Formula; Symmetry; Theory; Result
cesium mercury bromide (Cs2HgBr); Cmcm; LDA; "cell volume V 726.2 Å³; number of atoms in the cell 16"
strontium bismuth niobium oxide (SrBi2Nb2O9); Cmc21; GGA-PBE; "cell volume V 807.5 Å³; number of atoms in the cell 56"
titanium indium carbide (Ti2InC); P63/mmc; GGA-PBEsol; "cell volume V (Z = 2) 117.3 Å³; volume per atom 14.67 Å³"
SiPN3; P21; r²SCAN; cell volume V (10 atoms) 111.8 Å³
tungsten molybdenum nitride (WMo3N2); Imm2; LAK; cell volume V (12 atoms) 149.4 Å³
tetragonal NaAlH4; -; HSE; "cell volume V 273.8 Å³; number of formula units Z 4"
barium platinum arsenide (BaPtAs2); P2/m; GGA-PBEsol; "cell volume V 98.15 Å³; number of atoms in the cell 4"
GeSiB6; Imma; HSE; "cell volume V 660.5 Å³; number of formula units Z 8"
AcS; Fm-3m; r²SCAN; cell volume V (8 atoms) 226.9 Å³
copper gold tin antimonide (Cu3AuSn4Sb4); P-43m; SevenNet-0 (machine-learned potential); "cell volume V 291.9 Å³; number of formula units Z 1; volume per atom 24.32 Å³"
cadmium nitride (Cd3N2); R-3c; GGA-PBEsol; "cell volume V (hexagonal axes) 457.2 Å³; number of atoms in the cell 30"
Sc2SeTe; R3m; r²SCAN; cell volume V (hexagonal axes, 12 atoms) 277.3 Å³